Calculated properties

With r²SCAN, we obtain for As1 Mn2 Te1 (No. 187) a Mn 3d PDOS per atom integrated over occupied states of 5.5, a manganese 3d band centre (filled states only, Fermi level at zero) of -3.48 eV, an As 4s PDOS per atom integrated over occupied states of 1.8, an arsenic 4s band centre (filled states only, Fermi level at zero) of -11.04 eV, an As 4p PDOS per atom integrated over occupied states of 4.2 and an arsenic 4p band centre (filled states only, Fermi level at zero) of -3.01 eV.
With r²SCAN, we obtain for MgTi4S8 (C2/m) a Ti 3d PDOS per atom integrated over occupied states of 2.7, a titanium 3d band centre (filled states only, Fermi level at zero) of -3.54 eV, a S 3p PDOS per atom integrated over occupied states of 4.7 and a sulfur 3p band centre (filled states only, Fermi level at zero) of -3.77 eV.